DFT results

[r2SCAN+rVV10] Cl1 Cs2 I3 Pb1 (No. 71): volume of the unit cell (14 atoms) = 673.8 Å³, volume per atom = 48.13 Å³
[PBEsol] Ba1 Ga1 Nb1 O5 (No. 15): volume of the unit cell (Z = 4) = 458.9 Å³
[r2SCAN+U] Cr3 Fe2 O12 (No. 60): volume of the unit cell = 996.2 Å³, number of atoms in the cell = 68
[r2SCAN+U+rVV10] Cl6 Cu1 Hg1 Tl2 (No. 12): volume of the unit cell (Z = 2) = 527.0 Å³
[r2SCANh] I2 La3 N5 Ti2 (No. 139): volume of the unit cell = 474.0 Å³, number of atoms in the cell = 24, volume per atom = 19.75 Å³
[r²SCAN] Ga4 Pt1 Sn2 Sr2 (No. 139): volume of the unit cell = 414.0 Å³, number of atoms in the cell = 18
[B3LYP] Cs2 O12 Te1 W3 (No. 173): volume of the unit cell = 618.1 Å³, number of formula units Z = 2
[WC] Sr2FeAgO6 (R-3): volume of the unit cell (hexagonal axes, 30 atoms) = 366.7 Å³
[PET-OMat-S (machine-learned potential)] S1 Sn3 Te2 (No. 8): volume of the unit cell (12 atoms) = 365.8 Å³, volume per atom = 30.48 Å³
[r2SCAN+rVV10] Ag1 Au1 S1 (No. 11): volume of the unit cell (Z = 2) = 131.3 Å³
[PBEsol] Ga3 In1 Pd8 Sc2 Zn2 (No. 71): volume of the unit cell = 485.1 Å³, number of formula units Z = 2, volume per atom = 15.16 Å³
[r²SCAN] Ca1 Dy14 S24 Sn1 (No. 146): volume of the unit cell (hexagonal axes, Z = 3) = 3004 Å³
[PBE] Ga2 Th1 (No. 141): volume of the unit cell = 269.0 Å³, number of atoms in the cell = 12
[HSE06] Si6 Ta1 Ti1 V1 (No. 42): volume of the unit cell (36 atoms) = 493.7 Å³
[r²SCAN] Ti1 V1 Zr2 (No. 216) (remark: doubtful): volume of the unit cell = 321.0 Å³, number of formula units Z = 4
[r2SCAN+rVV10] Cu2ZnSiS4 (copper zinc silicon sulfide) (No. 12): volume of the unit cell = 588.8 Å³, number of formula units Z = 4
[SevenNet-0 (machine-learned potential)] Al2 Mo1 N4 W1 (No. 156): volume of the unit cell = 185.9 Å³, number of formula units Z = 2
[PET-OMAD-S (machine-learned potential)] WZ aluminum arsenide: volume of the unit cell (4 atoms) = 91.57 Å³
[MACE-MPA-0 (machine-learned potential)] CoAuIn3 (P3m1): volume of the unit cell (Z = 1) = 100.5 Å³
[PBEsol] Mo1 Se12 W3 (No. 75): volume of the unit cell = 452.6 Å³, number of formula units Z = 1
[PET-OMat-S (machine-learned potential)] C6 Hf1 Nb3 Ti2 (No. 12): volume of the unit cell (Z = 2) = 269.3 Å³
[LDA] Al1 Ca1 Ga1 Te4 (No. 23): volume of the unit cell (14 atoms) = 412.4 Å³
[r²SCAN] F6 Li1 Na1 Si1 (No. 163): volume of the unit cell (18 atoms) = 200.0 Å³
[GAM] Cu6InSn (Fm-3m): volume of the unit cell (32 atoms) = 479.0 Å³
[PET-OMat-S (machine-learned potential)] PdNiIn2Bi (P3m1): volume of the unit cell (5 atoms) = 106.4 Å³
[r²SCAN] B4 Ti3 Tl2 (No. 166): volume of the unit cell (hexagonal axes, 27 atoms) = 346.4 Å³
[r²SCAN] rock-salt potassium fluoride: volume of the unit cell (8 atoms) = 150.2 Å³
[PBEsol] C6 Ge1 Th1 (No. 186): volume of the unit cell = 381.3 Å³, number of atoms in the cell = 16
[r²SCAN] Cs2 Ge1 I4 (No. 139): volume of the unit cell (14 atoms) = 667.9 Å³
[PBEsol] hcp cobalt: volume of the unit cell (2 atoms) = 20.67 Å³, volume per atom = 10.34 Å³
[MACE-MPA-0 (machine-learned potential)] rock-salt barium selenide (No. 225): volume of the unit cell = 296.6 Å³, number of formula units Z = 4
[r²SCAN] Cu1 Ga1 Ge1 Zr6 (No. 174): volume of the unit cell = 180.9 Å³, number of formula units Z = 1